Simulation summary

crystal & symmetry & method & superconducting temperature by anisotropic Eliashberg theory in r2SCAN [K] \\
\hline
tetragonal Th₂Ge & I4/mcm, No. 140 & anisotropic Eliashberg theory in r2SCAN & 0.0 \\